DFT results

We ran MACE-MPA-0 (machine-learned potential) on monoclinic Al2Ga4N3P3 in Cm, monoclinic and found that its unit cell volume is 374.5 Å³ and its number of formula units Z is 2.
When tetragonal BiAuCu2Se4 in I-42m, tetragonal is calculated with SevenNet-0 (machine-learned potential), the unit cell volume is 406.8 Å³ and the number of formula units Z is 2.